Simulation summary

Compound; Space group; System; Method; Remark; Result
MnRhPtZn; F4̄3m; -; DFT-r2SCAN; -; magnetic moment 0.00 μ_B/atom
Sr₂Pt₃Sn; R3̄m; -; DFT-r2SCAN; -; "elastic modulus c11 167 GPa; elastic modulus c12 60.5 GPa; elastic modulus c13 77.7 GPa; elastic modulus c33 185 GPa; elastic modulus c44 27.5 GPa; elastic modulus c14 2.8 GPa"
CdSnAsP; I2₁2₁2₁; vacancy on the arsenic sublattice, growth conditions giving the lowest defect formation energy; r2SCAN+rVV10 with HSE06 band edges; -; "defect formation energy ΔHD,q (q = 0, EF = EV) 1.47 eV; defect formation energy ΔHD,q (q = -1, EF = EV) 1.77 eV"
MgFe₃O₄; P2/m; double counting: following, bands: pbesol, kelvin: 600; PBEsol+DMFT at 600 K; -; minimum of the magnetic-ion character at the VBM and at the CBM (DMFT, 0 if gapless or if the gap is set by a wide band) 0.00 %
K2BaMnBr6; P21/c; -; r2SCAN+U+rVV10; -; "average partial charge on potassium by Bader partitioning 0.85 e; average partial charge on barium by Bader partitioning 1.55 e; average partial charge on manganese by Bader partitioning 1.38 e; average partial charge on bromine by Bader partitioning -0.77 e"
ZnScRhO₄; Imma; -; DFT-r2SCAN; -; "maximum phonon wavenumber 667 cm-1; highest Γ-point LO phonon wavenumber 661 cm-1; first moment of the normalized phonon density of states 368 cm-1; equivalent Debye temperature for the first phonon frequency moment 706 K; width of the largest phonon bandgap 0 cm-1; energy of zero-point lattice vibrations 68.4 meV/atom"
SrMg₂Ir; Cmcm; -; DFT-r2SCAN; -; "elastic modulus c44 20.9 GPa; elastic modulus c55 43.8 GPa; elastic modulus c66 28.2 GPa"
Pd₈PtZn₂; C2/m; -; DFT-r2SCAN; -; total DOS at the Fermi energy calculated with SOC 1.07 per eV per atom
LiTbSe₂; R3̄m; selenium-site fluorine; r2SCAN with HSE06 band edges; "further charges may be stable; 4f levels left out"; "(+/0) CTL above the VBM 2.29 eV; (+/0) CTL below the CBM 0.02 eV"
Sr₂Ag₃Au(010) surface; Cm; terminated by Sr₂Ag₃Au over Sr₂Ag₃Au; DFT-r2SCAN; -; electron work function 3.21 eV
CsGaS₃; P2₁/c; -; r2SCAN+rVV10; -; "r.m.s. amplitude of vibration of cesium parallel to the a axis at 298 K 0.174 Å; rms vibrational amplitude of Cs in the b direction at 298 K 0.164 Å; Cs c-axis RMS displacement at 298 K 0.214 Å; r.m.s. amplitude of vibration of gallium parallel to the a axis at 298 K 0.144 Å; rms vibrational amplitude of Ga in the b direction at 298 K 0.133 Å; Ga c-axis RMS displacement at 298 K 0.123 Å"
Li₃CoFeO₅; C2/m; -; r2SCAN+U; -; "electron density-of-states effective mass 4.6 m_e; electron effective density of states (Nc) at 300 K 2.5e+20 cm⁻³; splitting between the lowest CB and the next like-spin CB 0.17 eV; mh 11 m_e; hole density-of-states effective mass 9.6 m_e; valence band effective density of states Nv at 300 K 7.4e+20 cm⁻³"